Computed values

Ti2Li [I4/mmm] | OFR2 | unit-cell volume 108.3 Å³ | number of formula units Z 2
SrY2S4 [P2/m] | GGA-PBEsol | unit-cell volume 183.4 Å³ | number of atoms in the cell 7